Calculated properties

## cubic Laves phase Al₂Sc
phonons alone in PBEsol, at 300 K results
electron mean free path at 300 K: 8.2 nm

## Mn₂Ge (P-62m)
r2SCAN results
density ρ: 7.16 g/cm3
cohesive energy per atom: 3.62 eV per atom
D(EF): 0.439 per eV per atom

## Zr₉O (C2/m)
PBEsol results
density ρ: 6.77 g/cm3
D(EF): 0.95 per eV per atom

## Al₄Pa (Imma)
r2SCAN results
E_f: -0.23 eV per atom